DFT results

According to r2SCAN meta-GGA, Al2BAs3 (P3m1) (+1% uniaxial strain along [0001]) has a computed Eg of 0.7 eV.

At the r2SCAN meta-GGA level, rhombohedral Li3Ce3MnSe8 (R-3m, No. 166) shows a saturation magnetisation μ_0M_s of 0.19 T and a spin polarisation P(EF) of 100 %.

At the r2SCAN meta-GGA level, MgPd2Ga5 (Immm) shows a resistivity × MFP, worst axis of 16.8 ×10⁻¹⁶ Ω m².

At the vdW-DF3-opt1 level, hexagonal LiGeN (P63mc, No. 186) shows a ΔHf of -0.4 eV atom⁻¹.

At the HSE06 hybrid DFT level, Cs4H3F (I4/mmm) shows a conduction-band effective mass of 0.54 m0.

According to r2SCAN+rVV10, monoclinic CsRb5Br6 (C2/m, No. 12) has an energy above the convex hull of 13 meV/atom, an atomisation energy per atom of 3.14 eV atom⁻¹ and a crystal density of 3.49 g/cm^3.

According to HSE06+D3, a sheet of rhombohedral TaS2H (R3m, No. 160) (thickness of 4 layers) has a computed lowest direct band-gap energy E_dir of 2.987 eV.

At the r2SCAN+U level, MnNbVO6 (Cm) (at 300 K) shows an ω at 50% κph accumulation of 81 cm⁻¹ and an ω at 90% κph accumulation of 464 cm⁻¹.

At the r2SCAN+U level, double perovskite Ba2MnReO6 shows an ε″ (interband, 0.5 eV) of 1.6, an ε″ (interband, 0.75 eV) of 0.26, an ε″ (interband, 1 eV) of 0.04, an ε″ (interband, 1.25 eV) of 0.00, an ε″ (interband, 1.5 eV) of 0.00 and an ε″ (interband, 2 eV) of 0.44.

At the G0W0 from r2SCAN level, monoclinic CaGa4O7 (C2/c, No. 15) shows a one-shot GW band gap of 5.37 eV.

According to rVV10, monoclinic TiSe2I2 (C2/m, No. 12) has a min. optical phonon freq. at Γ (imag. as negative) of 47.65 cm⁻¹.

At the vdW-DF-cx level, triclinic Zr4ZnCdO (P-1, No. 2) shows a D(E) averaged from about 0.4 eV below to about 0.4 eV above EF of 0.818 states/eV per atom.

At the r2SCAN with HSE06 band edges level, a Mg-for-Al substitution in triclinic Ba8Al10O5(BO3)12 (P-1, No. 2) (2i Wyckoff site with reduced coordinates (0.4, 0.37, 0.19)) (remark: further charges may be stable) shows a number of unpaired electrons (q = 0) of 1 and a number of unpaired electrons (q = -1) of 0.00.

According to DFT (PBEsol), Sc2GaN3 (C2/c) has a cell volume per atom of 11 Å³ per atom.

According to G0W0+BSE, tetragonal carbon disulfide (P42/mnm, No. 136) has an electron–hole binding energy of the lowest direct excitonic state of 2.198 eV, an optical gap (lowest bright exciton) of 3.442 eV and a 589 nm refractive index with excitonic contributions included of 1.898.

According to r2SCAN meta-GGA, cubic NaSrRhH6 (F-43m, No. 216) has an rms vibrational amplitude of sodium along a single axis at T = 298 K of 0.141 Å, an rms vibrational amplitude of strontium along a single axis at T = 298 K of 0.097 Å, an rms vibrational amplitude of rhodium along a single axis at T = 298 K of 0.089 Å and an rms vibrational amplitude of hydrogen along a single axis at T = 298 K of 0.169 Å.

According to r2SCAN meta-GGA, YPt2Ge (Cmcm) has a Bader partial charge averaged over Y sites of 1.81 e, a Bader partial charge averaged over Pt sites of -1.02 e and a Bader partial charge averaged over Ge sites of 0.23 e.

According to r2SCAN+U, tetragonal Cu2MoO5 (I41/a, No. 88) has a cell volume per atom of 12 Å³ per atom.

According to r2SCAN meta-GGA, orthorhombic BaMg4Si2 (Cmmm, No. 65) has an average imaginary part of the interband relative permittivity (800–2500 nm) of 18.

At the r2SCAN meta-GGA level, tetragonal La2Au2In (P4/mbm, No. 127) shows a reflection dip wavelength λ_dip of 410 nm and a R_min at the reflectivity dip of 41 %.

At the r2SCAN meta-GGA level, Sc2Cu3Zn (P63/mmc) (remark: metallic, and in good metals electrons carry most of the heat) shows a Pugh ratio (K/G) of 2.28, a longitudinal sound velocity vL of 5.26 km/s, a transverse elastic wave velocity vt of 2.77 km/s, a vm of 3.09 km/s, a Debye temperature θD of 372 K and a minimum phonon thermal conductivity of 0.98 W/(m K).

According to r2SCAN with HSE06 band edges, a vacant Th site in rhombohedral thorium nitride fluoride (R-3m, No. 166) has a charge-state transition level (+2/+1) referenced to the VBM of 0.65 eV and a charge-state transition level (+2/+1) under the CBM of 2.64 eV.

According to OFR2, rhombohedral ordered Sc0.25In0.5Al0.25N (R-3m, No. 166) (+3.6% biaxial strain parallel to (0001), zero out-of-plane strain) has a computed Eg of 1.3 eV.

At the DFT (PBEsol) level, hexagonal ordered Na0.5Li0.5O (P63/mmc, No. 194) (remark: without LO-TO splitting) shows a highest-frequency Γ mode without LO–TO splitting of 876 cm⁻¹.